First-principles data

When Mg2TaIn (P4/mmm) is calculated with LDA, the formation energy is 0.15 eV/atom.
We ran PBEsol on BaMgAl3 (I-4m2) (-1% uniaxial strain along [100]) and found that its volume is 24.3 Å³/atom.
We ran r2SCAN on Co2IrPt (R-3m) and found that its electrons per atom (filled shells, Co 3d) is 7.7, its band centre from the Fermi level (filled shells, Co 3d) is -2.69 eV, its electrons per atom (filled shells, Ir 5d) is 8.0, its band centre from the Fermi level (filled shells, Ir 5d) is -3.58 eV, its electrons per atom (filled shells, Pt 5d) is 9.0 and its band centre from the Fermi level (filled shells, Pt 5d) is -4.11 eV.
When SmScGe (I4/mmm) is calculated with r2SCAN (remark: 4f levels left out), the theoretical band gap is 0.00 eV.
We ran r2SCAN on Sr2Ag5Zn5 (Pmmm) and found that its shear modulus is 27.0 GPa, its Young's modulus is 71.5 GPa, its Poisson ratio is 0.32, its density is 7.24 g/cm³, its hydrostatic bulk modulus is 67.1 GPa and its universal anisotropy index is 0.07.
When MoPt2SeS4Te (P1) is calculated with MS-B86bl (remark: doubtful), the electron effective mass is 0.32 m_e.
We ran r2SCAN shifted to the HSE06 gap on LaTeO4Cl (C2/m) and found that its refractive index at long wavelengths is 1.81, its electronic permittivity is 3.27, its refractive index at 589 nm is 1.85, its birefringence at long wavelengths is 0.114, its birefringence at 589 nm is 0.130 and its Abbe number is 28.
We ran r2SCAN+rVV10 on copper germanate (CuGeO3) (C2/m) and found that its formation energy is -1.37 eV/atom.
We ran r2SCAN on MgTiPdIn (P4mm) and found that its log moment slope with log volume is 0.43 and its hydrostatic bulk modulus is 85.2 GPa.
When Ti4B2N3 (P-3m1) is calculated with r2SCAN, the magnetic moment is 0.00 μB/atom.
When N on Se's site in Sn2P2Se6 (P21/c) (site 4e at 0.29 0.7 0.96) is calculated with r2SCAN+rVV10 with HSE06 band edges (remark: further charges may be stable), the unpaired electrons (charge 0) is 1 and the unpaired electrons (charge -1) is 0.00.
When Rb4AuCl3 (Cmmm) is calculated with r2SCAN+rVV10 shifted to the HSE06 gap, the refractive index at 589 nm (along a) is 1.76, the refractive index at 589 nm (along b) is 1.76 and the refractive index at 589 nm (along c) is 1.78.
When H_i in Ca6Bi2AsP (P2_1/c) (optimal growth conditions for forming the defect) is calculated with r2SCAN+rVV10 with HSE06 band edges, the formation energy with Fermi level in mid gap is 0.80 eV.
When Ba2Cu2SbO6 (C2/m) is calculated with r2SCAN+U, the site moments (Cu) is 0.31 μB.
When BiMnVO5 (P-1) is calculated with derived from displacements and Berry phases for the dielectric response (r2SCAN+U), the lowest polar vibration is 102 cm⁻¹.
We ran r2SCAN+rVV10 on CuPd2Te6 (P-31m) and found that its permittivity at 633 nm (ε1) is -25 and its permittivity at 633 nm (ε2) is 19.
When K(HF)(H2PO4) (P2_1/c) is calculated with r2SCAN, the bulk modulus is 22 GPa.
When zinc diselenite (ZnSe2O5) (Pbcn) is calculated with r2SCAN, the strongest infrared line is 703 cm-1, the strongest infrared line's intensity is 960 km/mol, the total infrared intensity is 5285 km/mol and the highest polar longitudinal frequency is 895 cm-1.
We ran vdW-DF on Pd_Ni in NiSnSb (Pmn2_1) (1 of 8 replaced) and found that its density of states within about 0.4 eV of the Fermi level is 0.381 states/eV per atom.
When Sr3GaHO4 (I4/mcm) is calculated with r2SCAN, the energy above hull is 0.0 meV/atom, the cohesive energy is 4.87 eV/atom and the density is 5.09 g/cm³.
When Sc3RhGaAl2Sn2 (Amm2) is calculated with r2SCAN, the plasma frequency is 2.91 eV, the rms Fermi velocity is 4.56 ×10⁵ m/s, the resistivity times mean free path is 27.4 ×10⁻¹⁶ Ω m², the lowest plasma frequency is 2.86 eV, the highest plasma frequency is 2.95 eV and the resistivity times mean free path along best axis is 24.3 ×10⁻¹⁶ Ω m².
When Pd7SnP2 (I4/mmm) is calculated with r2SCAN, the reflectance (450 nm) is 46 %, the reflectance (550 nm) is 55 %, the reflectance (633 nm) is 58 % and the reflectance (650 nm) is 59 %.
When potassium pentaselenide (K2Se5) (C2/m) is calculated with r2SCAN+rVV10, the energy above hull is 0.0 meV/atom, the cohesive energy is 2.89 eV/atom and the density is 3.99 g/cm³.
When the MgZnZrO4(001) surface (Imma) (Zn termination above 2 O, from the bulk band edges) is calculated with HSE06, the surface electron affinity is 2.09 eV.